ZrTiS6 (space group Pm) by r2SCAN+rVV10 -> d_NN(S–S) 2.03 Å, nearest-neighbour bond length d(Ti–S) 2.49 Å, nearest-neighbour bond length d(Zr–S) 2.57 Å
Ba3ZnNb2O9 (space group P-3m1), hole carriers by r2SCAN with spin–orbit coupling -> 600 K Seebeck coefficient when doped to 1e+18 carriers per cubic centimeter 840 μV/K, 600 K Seebeck coefficient when doped to 1e+19 carriers per cubic centimeter 641 μV/K, 600 K Seebeck coefficient when doped to 1e+20 carriers per cubic centimeter 444 μV/K, 600 K Seebeck coefficient when doped to 1e+21 carriers per cubic centimeter 251 μV/K